First-principles data

## Ga4Bi3SbS8 (R-3m, #166)
r²SCAN results
volume of the conventional unit cell (hexagonal axes, 48 atoms): 1118 Å³

## Te (C2/c, #15)
rev-vdW-DF2 results
volume of the conventional unit cell: 1464 Å³
number of atoms in the cell: 40